Simulation summary

| Formula | Space group | System | Method | Remark | Result |
|---|---|---|---|---|---|
| Ca$_{3}$Pd$_{4}$Zn$_{2}$ | C2/m, monoclinic | - | r2SCAN | - | average Bader charge of Ca 1.38 e; average Bader charge of Pd -1.03 e; average Bader charge of Zn 0.00 e |
| Cu$_{3}$Pt$_{2}$ | C2/m, monoclinic | - | r2SCAN | - | elastic stiffness constant C$_{46}$ -5.3 GPa |
| Y2Ni3GaGe4 | P-4m2 | - | r2SCAN | - | g(E$_{F}$) 0.35 per eV per atom |
| brookite titanium dioxide | Pbca, orthorhombic | Pm atom occupying a Ti lattice site, optimal growth conditions for forming the defect | r²SCAN with HSE06 band edges | - | charge-state +2 formation energy (E$_{F}$ at the VB maximum) 2.39 eV; charge-state -1 formation energy (E$_{F}$ at the VB maximum) 4.35 eV |
| F$_{6}$NaRhZn | P$\bar{3}$1c, trigonal | - | r2SCAN | - | hole effective mass in the ab plane 26 m_0 |
| Gd3CuO6 | P-1 | - | r²SCAN+U+rVV10 | - | rigidity modulus 59 GPa; Young's modulus E 154 GPa |
| α-O$_{4}$TeV | - | +0.5% equibiaxial strain in (100) | HSEsol | - | computed band gap E$_{g}$ 2.41 eV |
| BiInS$_{2}$ | P2, monoclinic | - | r²SCAN+rVV10 | - | volume per atom 25.0 Å^3/atom |
| Ge$_{2}$MnRuSr | I$\bar{4}$m2, tetragonal | - | r2SCAN | - | EFG V$_{zz}$ (Ge) 8.75 ×10²¹ V/m²; asymmetry parameter η of the Ge EFG tensor 0.01; Ge quadrupolar coupling magnitude 41.5 MHz; highest zero-field quadrupole resonance frequency of the Ge nuclei 6.91 MHz |
| amorphous Si37La36Hf27 oxide | - | - | r²SCAN+rVV10 | a learned potential made the glass | ρ 5.76 g cm⁻³ |
| ordered Na$_{0.5}$K$_{0.5}$In$_{0.5}$Ga$_{0.5}$F$_{3}$ | F$\bar{4}$3m, cubic | [001]–[110] shear strain: +1.5% | HSE06 | - | average nearest-neighbour interatomic distance 2.150 Å; shortest Ga–X distance (X in the first shell) 1.903 Å; d$_{max}$ from Ga to its first coordination shell 1.905 Å |
| AcCl$_{4}$Cu | I4$_{1}$/a, tetragonal | - | r²SCAN+rVV10 | - | volume per atom 25.2 Å^3/atom |
| CaBi | P63/mmc | - | rev-vdW-DF2 | - | volume per atom 33.6 Å^3/atom |
| Au$_{2}$CuPd$_{7}$Sn$_{2}$ | Cm, monoclinic | - | HSE06 | doubtful: it includes the strain energy of another functional's geometry | ΔE$_{f}$ -0.44 eV atom⁻¹ |
| Au$_{2}$Ba$_{6}$Mg | Immm, orthorhombic | - | r2SCAN | - | g(E$_{F}$) 0.72 per eV per atom |
| C26H32F2S2 | P-1 | - | r²SCAN+rVV10 | - | elastic stiffness constant C$_{24}$ 2.2 GPa; elastic stiffness constant C$_{25}$ -0.5 GPa; elastic stiffness constant C$_{26}$ 1.0 GPa; elastic stiffness constant C$_{34}$ -0.8 GPa; elastic stiffness constant C$_{35}$ -3.5 GPa; elastic stiffness constant C$_{36}$ 1.4 GPa |